First-principles data

monoclinic BiCo2SbTi2 (No. 6) / r2SCAN shifted to the HSE06 gap / index of refraction for c-polarized light (589 nm): 8.09 / refractive index n at 589 nm for polarisation normal to (100): 8.13 / refractive index n along [010] at λ = 589 nm: 8.21
tetragonal Ba2Cu2CmNbO8 (No. 123) / r2SCAN shifted to the HSE06 gap / RI at 589 nm (polarization ⊥ c): 2.99 / index of refraction for c-polarized light (589 nm): 2.30
Li5Fe3O2F10 (P1) / r2SCAN+U shifted to the HSE06 gap / refractive index at 589 nm in a direction 32° from the b axis: 1.61 / refractive index at 11° from [001] at a wavelength of 589 nm: 1.62 / principal refractive index at 589 nm (13° from a): 1.75
SrP2O6 (P-1) / r2SCAN shifted to the HSE06 gap / refractive index at 589 nm in a direction 55° from the b axis: 1.56 / refractive index at 37° from [001] at a wavelength of 589 nm: 1.58 / principal refractive index at 589 nm (22° from a): 1.59
La5C2Br9 (Pnma) / r2SCAN+rVV10 shifted to the HSE06 gap / refractive index at 589 nm for light polarized along a: 2.49 / refractive index n along [010] at λ = 589 nm: 2.34 / index of refraction for c-polarized light (589 nm): 2.63
triclinic AgF8Hg2Mg (No. 2) / r2SCAN shifted to the HSE06 gap / refractive index at 589 nm in a direction 48° from the b axis: 1.64 / refractive index at 38° from [001] at a wavelength of 589 nm: 1.77 / refractive index at 589 nm in a direction 44° from the b axis: 1.84
Li2CePmSe4 (P2/m) / r2SCAN shifted to the HSE06 gap / refractive index n at 589 nm for polarisation normal to (100): 2.34 / refractive index n along [010] at λ = 589 nm: 2.45 / index of refraction for c-polarized light (589 nm): 2.46
CdGa2Se3S (P1) / r2SCAN+rVV10 shifted to the HSE06 gap / refractive index at 24° from [001] at a wavelength of 589 nm: 2.66 / principal refractive index at 589 nm (28° from a): 2.69 / refractive index at 589 nm in a direction 43° from the b axis: 2.70